First-principles data

compound  symmetry  theory  result
KCuZnTe2  I-4m2  r2SCAN+rVV10  volume of the conventional unit cell (Z = 2) 265.3 Å³
LuIr2B2  Fddd  DFT-r2SCAN  volume of the conventional unit cell (Z = 8) 570.4 Å³
ZrMoS4  Pmmn  r2SCAN+rVV10  volume of the conventional unit cell 240.7 Å³; number of atoms in the cell 12
CdCrSe2  R3m  DFT-PBEsol  volume of the conventional unit cell (hexagonal axes, Z = 3) 307.4 Å³